Mg<sub>2</sub>AsN<sub>3</sub> (space group Cmc2<sub>1</sub>), arsenic interstitial, μ<sub>i</sub> fixed by the host's decomposition phases / r²SCAN with HSE06 band edges (remark: further charges may be stable) / energy of formation for net charge +3 with the electron chemical potential at the VBM: 1.04 eV / energy of formation for net charge +2 with the electron chemical potential at the VBM: 2.77 eV / energy of formation for net charge +1 with the electron chemical potential at the VBM: 4.43 eV / energy of formation for net charge 0 with the electron chemical potential at the VBM: 7.41 eV
AuPtRhY (space group Pmmm) / DFT (r2SCAN) / calculated band gap: 0.00 eV
Cd<sub>3</sub>MgS<sub>4</sub>(110) surface (space group P-43m), top layer MgCdS<sub>2</sub>, then Cd<sub>2</sub>S<sub>2</sub>, from the bulk band edges / r²SCAN+rVV10 / VBM depth below vacuum: 6.41 eV
Zn<sub>2</sub>RhCoHf<sub>8</sub> (space group I4/mmm) / MACE-MPA-0 (machine-learned potential) / G<sub>VRH</sub>: 48.63 GPa / E<sub>VRH</sub>: 129.4 GPa / highest Gamma-point phonon wavenumber of the calculated cell: 162.5 cm-1 / mixing enthalpy with respect to P4/mmm Hf<sub>4</sub>RhZn and P4/mmm Hf<sub>4</sub>CoZn: 5.350 meV per atom / isotropic Poisson ratio (VRH): 0.330 / longitudinal wave speed c<sub>L</sub> in a polycrystal: 3.912 km s⁻¹
Cd<sub>3</sub>CaRb<sub>4</sub>F<sub>12</sub> (space group Im-3m) / hybrid DFT (HSE06) / calculated band gap in the presence of spin-orbit coupling: 5.75 eV
Bi4V2O11 (space group P-1), interstitial H / r²SCAN with HSE06 band edges / E<sub>ZPL</sub> (hole capture, initial charge 0): 2.18 eV / structural relaxation energy after a defect of charge 0 captures a hole: 0.79 eV / mean phonon energy ħω for hole capture at q = 0: 81 meV / classical hole capture barrier from the configuration coordinate diagram (initial charge 0): 0.62 eV / emission peak energy for radiative hole capture in charge state 0: 1.39 eV / emission bandwidth at 300 K for hole capture by a center of charge 0: 0.62 eV
MnTlH<sub>2</sub>Cl<sub>8</sub> (space group C2/m) / hybrid DFT (HSE06) / calculated smallest valence-to-conduction band separation at the same k-point: 2.20 eV / calculated band gap in the presence of spin-orbit coupling: 2.19 eV
BaSr2CaRh (space group P4/mmm) / DFT (r2SCAN) / plasma frequency: 2.41 eV / r.m.s. Fermi speed: 4.10 ×10⁵ m/s / ρ·λ: 37.1 ×10⁻¹⁶ Ω m² / lowest free-carrier plasma energy: 2.33 eV / largest principal plasma frequency: 2.56 eV / ρ<sub>0λ</sub> along the best axis: 32.8 ×10⁻¹⁶ Ω m²